DFT results

lithium monouranate (I4/mmm) | PBEsol | formation energy per atom -2.54 eV per atom; vs expt.: Li2UO4 (Pnma): formation enthalpy -1967.4 kJ/mol (298.15 K, solution calorimetry)
Rh3Si4 (Pnma), (011) slab, top layer Si, then RhSi | r2SCAN | surface energy per unit area 1.52 J m-2
Zn3Pt2Zr (P6/mmm) | r2SCAN | single-crystal elastic constant C11 259 GPa | single-crystal elastic constant C12 126 GPa | single-crystal elastic constant C13 105 GPa | single-crystal elastic constant C33 307 GPa | single-crystal elastic constant C44 53.9 GPa
Sc2N (P63mc) | r2SCAN | formation energy per atom -1.43 eV per atom
CuRh6Ti5 (Immm) | r2SCAN | net spin moment 0.00 μB per atom
zinc monoselenide (R3m) | r2SCAN | bulk modulus 65 GPa; vs expt.: ZnSe (cubic ZnS type, F-43m): bulk modulus 60 GPa (mean cation polyhedral modulus, equals crystal's by symmetry)
SrLaAgS3 (Pnma) | r²SCAN+rVV10 | electric field gradient V_zz at Ag 2.03 ×10²¹ V/m² | EFG asymmetry (Ag) 0.96 | electric field gradient V_zz at Sr -1.88 ×10²¹ V/m² | EFG asymmetry (Sr) 0.25 | absolute value of eQV_zz/h at the strontium nucleus 13.9 MHz | highest-frequency Sr NQR line 2.30 MHz
Os3LuB2 (P6/mmm) | r2SCAN | lightness (L*) 77 | redness (a*) 4 | b* 14 | colour coordinate C* (CIELAB) 14
Mn2LiF6 (C2) | HSE06 | calculated E_gap 2.49 eV
orthorhombic gallium sesquiselenide, at 300 K | r²SCAN+rVV10 | a-axis phonon thermal conductivity κ_ph 12 W m-1 K-1 | lattice thermal conductivity κ_l in the b direction 5.5 W m-1 K-1 | lattice thermal conductivity along [001] 4.7 W m-1 K-1; vs expt.: Ga2Se3 (phase not stated): thermal conductivity 0.5 W/(m K) (298 K); Ga2Se3 (α, F-43m): thermal conductivity 0.51 W/(m K) (300 K)
chalcopyrite CdSiSb2, temperature: 600, bands: hse06, carriers: electrons, doping: 19 | AMSET without the carriers' screening of phonons (r²SCAN's bands fitted to HSE06's, with spin-orbit coupling) | intrinsic electron–polar-phonon scattering rate at 600 K 8.5 per ps | thermoelectric power from AMSET for 10¹⁹ electrons/cm³ at 600 K -169 μV K⁻¹
ZnZr2Se4 (Fd-3m) | r2SCAN | EFG asymmetry (Se) 0.00
TiHf5N6 (C2/m) | r2SCAN | DOS at the Fermi level (SOC included) 0.32 per eV per atom | cohesive energy with SOC 7.17 eV per atom
ZnV4GeC2 (P-6m2) | r2SCAN | Im ε_inter at ħω = 0.5 eV 90 | Im ε_inter at ħω = 0.75 eV 62 | Im ε_inter at ħω = 1 eV 35 | Im ε_inter at ħω = 1.25 eV 30 | Im ε_inter at ħω = 1.5 eV 21 | Im ε_inter at ħω = 2 eV 23
Sn2PtRhLa (P4/nmm) | r2SCAN | electric field gradient V_zz at La 4.18 ×10²¹ V/m² | EFG asymmetry (La) 0.01 | absolute value of eQV_zz/h at the lanthanum nucleus 20.8 MHz | highest-frequency La NQR line 4.46 MHz | electric field gradient V_zz at Rh -1.61 ×10²¹ V/m² | EFG asymmetry (Rh) 0.00
rock-salt yttrium monoantimonide (Fm-3m) | optB86b-vdW | aggregate shear modulus 38.9 GPa | polycrystalline Young's modulus E 94.0 GPa | single-crystal elastic constant C11 151 GPa
BiNi2S (Pmma), (001) slab | learned potential, on a structure that it relaxed and DFT didn't | CO adsorption energy E_ads by machine-learned force field (MLFF-optimised geometry, not re-optimised with DFT) -0.13 eV
Nb4ZnC2Sb (P-6m2) | r2SCAN | number of electrons in occupied 5s states per Sb atom 1.5 | Sb 5s-band center vs. E_F (occupied states) -10.41 eV | number of electrons in occupied 5p states per Sb atom 3.4 | Sb 5p-band center vs. E_F (occupied states) -4.15 eV
GaBr2F (Pnna) | r2SCAN | E_g (r2SCAN, no SOC) 3.61 eV
InSc4Se6 (Cmcm) | anisotropic Eliashberg theory in r²SCAN | T_c (anisotropic Eliashberg, r2SCAN) 0.0 K
Ru2Ta2La (I4/mmm) | r2SCAN | nearest-neighbour bond length d(Ta–Ru) 2.58 Å | nearest-neighbour bond length d(La–Ru) 3.38 Å
BaCo2Sn2 (I4/mmm), on the lattice of BaIr2Sn2 | SevenNet-l3i5 (machine-learned potential) (remark: without LO-TO splitting) | maximum zone-center phonon frequency (no LO-TO splitting) 176 cm⁻¹
K2B2S7 (C2/c) | r2SCAN | α_e 3.27 | stabilisation energy of the electron polaron 65 meV | Frohlich coupling strength for holes 4.03 | polaron binding energy for holes 83 meV | mean longitudinal optical phonon energy 19 meV
AgB2AsO6 (C2/c) | r²SCAN+rVV10 | ⟨V_Bader⟩(Ag) 17.7 Å^3 | ⟨V_Bader⟩(B) 1.4 Å^3 | ⟨V_Bader⟩(As) 7.7 Å^3 | ⟨V_Bader⟩(O) 14.7 Å^3